Within r2SCAN+rVV10, cubic Na3LiBe4F12 in No. 206 is found to have a magnetic moment of 0.00 μB/formula unit.
Within r2SCAN, antiperovskite Fe3SnN is found to have a total spin moment per formula unit of 6.53 μB.
Within r2SCAN, monoclinic TlPb5S6 in No. 12 is found to have a magnetic moment per formula unit of 0.00 μB.
Within r2SCAN, hexagonal SrPdAs in No. 194 is found to have a total magnetic moment per formula unit of 0.00 μB.
orthorhombic Hf2VF10 in No. 47 was studied in r2SCAN+U, where its net magnetic moment equals 0.00 μB per formula unit.
Within r2SCAN+U, monoclinic CsLiPuBr5 in No. 15 is found to have a magnetic moment of 5.00 μB per formula unit.
hexagonal FeCo7 in No. 187 was studied in PBEsol, where its net magnetic moment equals 13.45 μB per formula unit.
hexagonal Ca4BiO3 in No. 194 was studied in rev-vdW-DF2, where its total spin moment equals 0.00 μB/formula unit.
Within PBEsol, tetragonal FeCo3Ni3 in No. 107 is found to have a total spin moment of 9.09 μB per formula unit.
Within PBE, cubic Lu4Co7Sn6 in No. 229 is found to have a net magnetic moment of 0.00 μB per formula unit.
Within r2SCAN+rVV10, monoclinic Tl3ZrBr6 in No. 14 is found to have a total spin moment of 1.0 μB per formula unit.
Within r2SCAN+rVV10, orthorhombic Th3Pt4Zn4 in No. 71 is found to have a net magnetic moment of 0.00 μB per formula unit.
Within r2SCAN, orthorhombic Sr2MgNpS5 in No. 36 is found to have a total magnetic moment per formula unit of 0.00 μ_B.
orthorhombic CaMn2O3 in No. 65 was studied in r2SCAN+rVV10 (remark: another spin order may be lower), where its magnetic moment per formula unit equals 7.61 μB.
InN in P42/mnm was studied in r2SCAN, where its net magnetic moment equals 0.00 μB per formula unit.
Within revPBE, hexagonal FeSi in No. 191 (remark: other calculations of this phase find no net moment) is found to have a magnetic moment per formula unit of 1.18 μB.
Within vdW-DF-cx, tetragonal Zr3Te2 in No. 139 is found to have a net moment per formula unit of 0.00 μB.
Within r2SCAN+rVV10, hexagonal NaAuTe in No. 194 is found to have a magnetic moment per formula unit of 0.00 μB.
tetragonal LiGaO2 in No. 122 was studied in HSE06, where its net magnetic moment equals 0.00 μB per formula unit.
Within r2SCAN, monoclinic Co3Si4O12 in No. 12 is found to have a total magnetic moment per formula unit of 0.00 μB.
NaAg3Sc4S8 in R3m was studied in r2SCAN, where its net magnetic moment equals 0.00 μB per formula unit.
Within r2SCAN+rVV10, orthorhombic Ba2PdF6 in No. 64 is found to have a net moment per formula unit of 0.00 μB.
Within r2SCAN, hexagonal HoNiCu4 in No. 187 (remark: 4f moments left out) is found to have a net magnetic moment of 0.00 μB per formula unit.
Within PBEsol, hexagonal NbCo3Ge2 in No. 194 is found to have a total magnetic moment of 0.15 μB/formula unit.
LiLuMgN2 in P3m1 was studied in r2SCAN, where its total magnetic moment equals 0.00 μB/formula unit.
Within HISS, monoclinic SrSn2NiF8 in No. 10 (remark: another spin order may be lower) is found to have a magnetic moment per formula unit of 2.00 μB.
tetragonal LaMn2AlGaC in No. 99 was studied in MS-PBEl (remark: another spin order may be lower), where its total magnetic moment equals 2.07 μB per formula unit.
cubic La3Ir4Zn4 in No. 217 was studied in PBE, where its magnetic moment per formula unit equals 0.00 μB.
Within r2SCAN, SrCu2GeAs in I4mm is found to have a magnetic moment per formula unit of 0.00 μB.
ZnPtSeO6 in P312 was studied in r2SCAN, where its total magnetic moment per formula unit equals 0.00 μ_B.
chalcopyrite ZnSnN2 in I-42d was studied in r2SCAN, where its net magnetic moment equals 0.00 μB/formula unit.
cubic Fe7Mn in No. 229 was studied in r2SCAN, where its total magnetic moment equals 22.18 μB/formula unit.